Crystal & Symmetry & Case & Method & Remark & Result \\
\hline
WPt$_{2}$Au & P4/mmm & - & r²SCAN & - & enthalpy of formation -0.21 eV per atom \\
Sr2PdInO6 & P21/c & - & r²SCAN & - & m(Pd) 0.28 Bohr magnetons \\
AlB$_{3}$As$_{4}$ & R3m & at the lattice parameters of AlB$_{3}$P$_{4}$ & PET-MAD-S 1.6 (machine-learned potential) & without LO-TO splitting & ω$_{max}$(Γ) 794 cm⁻¹ \\
SrTiO$_{3}$(110) covered by ScAl$_{3}$N$_{4}$(010) [wurtzite (11-20)] & - & - & r2SCAN+rVV10 & - & W$_{sep}$ 2.08 J m-2; minimum interfacial distance 1.75 Å; interface dipole -0.128 eV \\